Calculated properties

SnPd$_5$La$_2$ (space group I4mm) | DFT (r2SCAN) | convex hull distance ΔE$_{hull}$: 89 meV per atom | atomisation energy per atom: 4.74 eV atom⁻¹ | total density of states (TDOS) at E$_F$: 0.12 per eV per atom | band value of the electronic specific heat coefficient: 2.24 mJ/(mol K²) | theoretical density: 9.14 g/cm³ | formation enthalpy with spin-orbit coupling: -0.782 eV atom⁻¹